| Compound | Space group | Case | Functional | Remark | Result |
|---|---|---|---|---|---|
| CoCu<sub>3</sub>Al<sub>4</sub> | P4/mmm | - | DFT (r2SCAN) | - | E<sub>f</sub> -0.30 eV per atom |
| AgCu<sub>3</sub>In<sub>3</sub> | I4mm | - | MACE-MPA-0 (machine-learned potential) | without LO-TO splitting | highest-frequency Γ mode without LO–TO splitting 160 1/cm |
| SnMgSSe | P-4m2 | - | hybrid DFT (HSE06) | - | calculated band gap E<sub>g</sub> 0.98 eV |
| RhPd3Pt4 | I4/mmm | - | DFT (r2SCAN) | - | imaginary part of the interband dielectric function at 0.5 eV 159; imaginary part of the interband dielectric function at 0.75 eV 81; imaginary part of the interband dielectric function at 1 eV 54; imaginary part of the interband dielectric function at 1.25 eV 40; imaginary part of the interband dielectric function at 1.5 eV 32; imaginary part of the interband dielectric function at 2 eV 22 |
| ordered MnSn<sub>0.5</sub>Si<sub>0.5</sub>O<sub>3</sub> | P-1 | - | r2SCAN+U+rVV10 | - | volume per atom 11.9 Å³/atom |
| BiSbTe<sub>2</sub>S | R3m | - | r2SCAN + SOC | The undoped crystal's own electrons and holes change the coefficient by 10 μV/K or more up to 10¹⁸ per cm³ at 300 K, up to 10¹⁹ at 600 K and up to 10²⁰ at 900 K, and the second set's often at heavier doping and lower temperature too. Those values hang on the gap, and on giving electrons and holes the same relaxation time. r2SCAN usually makes a gap too narrow. HSE06 gives these bands a gap of 0.05 eV | undoped conductivity σ divided by scattering time τ at 600 K 0.74 ×10¹⁸ per Ω m s; undoped conductivity σ divided by scattering time τ at 900 K 2.3 ×10¹⁸ per Ω m s |
| NdB<sub>6</sub> (neodymium hexaboride) | Pm-3m | H in an interstitial position | DFT (r2SCAN) | 4f moments left out | interstitial hydrogen binding energy -1.54 eV; relaxation volume Ω<sub>rel</sub> of an interstitial hydrogen atom 3.4 Å³; Δμ<sub>tot</sub> of the cell upon incorporation of a single H atom 0.00 Bohr magnetons |
| bixbyite yttrium(III) oxide | - | diffusion of the F<sub>O</sub>-V<sub>O</sub> complex, 1+ charge state | RPA+ on HSE06's orbitals | this method missed its lab check | 3D migration barrier 2.16 eV |
| LiMnH4P4O14 | P-1 | - | r2SCAN+U+rVV10 | - | electron effective mass at 3° from the c axis 23 m_0 |
| NiSbTe | P2<sub>1</sub>/c | - | DFT (r2SCAN) | - | ⟨q<sub>Bader</sub>⟩(Ni) -0.08 e; ⟨q<sub>Bader</sub>⟩(Sb) 0.27 e; ⟨q<sub>Bader</sub>⟩(Te) -0.19 e |
| Rb7Au5O2 | Immm | - | r2SCAN + SOC | The undoped crystal's own electrons and holes change the coefficient by 10 μV/K or more up to 10¹⁸ per cm³ at 600 K and up to 10²⁰ at 900 K, and the second set's often at heavier doping and lower temperature too. Those values, of which some even have their sign reversed, hang on the gap, and on giving electrons and holes the same relaxation time. r2SCAN usually makes a gap too narrow | undoped thermopower at 600 K with ∇T along a -456 μV K⁻¹; undoped thermopower at 900 K with ∇T along a -380 μV K⁻¹; undoped b-axis Seebeck coefficient at 600 K -605 μV K⁻¹; undoped b-axis Seebeck coefficient at 900 K -450 μV K⁻¹; thermoelectric power of the undoped crystal parallel to the c axis at 600 K -648 μV K⁻¹; thermoelectric power of the undoped crystal parallel to the c axis at 900 K -468 μV K⁻¹ |
| BiMg<sub>2</sub>GaO<sub>6</sub> | R3 | valence-band holes | HSE06 + SOC | - | Seebeck coefficient at 600 K and a carrier concentration of 1e+18 cm⁻³ 838 μV K⁻¹; Seebeck coefficient at 600 K and a carrier concentration of 1e+19 cm⁻³ 640 μV K⁻¹; Seebeck coefficient at 600 K and a carrier concentration of 1e+20 cm⁻³ 442 μV K⁻¹; Seebeck coefficient at 600 K and a carrier concentration of 1e+21 cm⁻³ 248 μV K⁻¹ |
| ZrTiCu2Sn4 | P4mm | - | DFT (r2SCAN) | - | number of 5s electrons per tin atom in filled states 1.4; normalized first moment of the occupied Sn 5s projected density of states about E<sub>F</sub> -7.70 eV; number of 5p electrons per tin atom in filled states 2.9; normalized first moment of the occupied Sn 5p projected density of states about E<sub>F</sub> -3.28 eV |
| Ga<sub>2</sub>(TeO<sub>3</sub>)<sub>3</sub>·3H<sub>2</sub>O | R3c | - | DFT (r2SCAN) | - | distance to the convex hull 15 meV/atom; E<sub>coh</sub> per atom 3.91 eV per atom; volumetric mass density 4.67 g/cc; formation enthalpy with spin-orbit coupling -1.268 eV per atom |
| CuMg<sub>2</sub>V<sub>2</sub>O<sub>8</sub> | P2<sub>1</sub>/c | for T = 300 K | DFT (r2SCAN) | - | a-axis lattice thermal conductivity 7.4 W/(m K); κ<sub>ph</sub> ∥ b 7.7 W/(m K); κ<sub>lat</sub> (c axis) 6.2 W/(m K) |
| CsZrTiNbO<sub>7</sub> | P-1 | - | r2SCANh | - | E<sub>f</sub> -3.17 eV per atom |
| Mg3Ag4 | I4/mmm | - | DFT (r2SCAN) | metallic, and in good metals electrons carry most of the heat | bulk/shear modulus ratio 2.68; compressional wave velocity 4.08 km/s; shear wave velocity 2.04 km/s; average elastic wave velocity v<sub>m</sub> 2.29 km/s; θ<sub>Debye</sub> 260 K; κ<sub>min</sub> 0.66 W/(m K) |
| LaScSb | P4/nmm | - | DFT (r2SCAN) | - | MFA critical temperature T<sub>c</sub> 118 K; Curie-Weiss temperature θ<sub>CW</sub> 118 K; magnon band width 212 meV |
| Sc2Mg2Rh | I4/mmm | - | DFT (r2SCAN) | - | Drude plasma frequency 3.88 eV; square root of the mean-square Fermi velocity 4.66 ×10⁵ m/s; product of resistivity and mean free path 16.8 ×10⁻¹⁶ Ω m²; plasma frequency along the direction where it is lowest 2.85 eV; ħω_p (max) 4.30 eV; ρ × λ (best axis) 14.4 ×10⁻¹⁶ Ω m² |
| ScSbSe<sub>2</sub>Te | P1 | substitutional Cl on the Te site (next to 2 Sb and 1 Sc), 1 out of 6 | r2SCAN+D3(BJ) | - | a-axis lattice constant 3.920 Å; cell length b 7.217 Å; c lattice constant 10.17 Å; average nearest-neighbor distance at the 3-coordinate dopant site 2.888 Å; change in average atomic volume -0.937 % |
| rhombohedral sulphur | - | (0001)-plane biaxial strain: +2.25%, cell clamped out of plane | DFT (LDA) | - | electron effective mass 0.68 m_0 |
| C<sub>2</sub>H<sub>2</sub>Cu<sub>3</sub>I<sub>2</sub>N<sub>3</sub> | P2/c | - | r2SCAN+rVV10 | - | electron effective mass 2.30 m_0 |
| Pd<sub>2</sub>Au<sub>3</sub>AgIn<sub>3</sub> | P-62m | at 5 GPa | PBEsol+SOC | - | mean density of states in a window of roughly ±0.2 eV centred on E<sub>F</sub> 0.322 states/eV per atom |
| ordered Sc<sub>0.25</sub>Al<sub>0.75</sub>N | Amm2 | - | r2SCANh | - | net magnetization 0.00 Bohr magnetons per atom |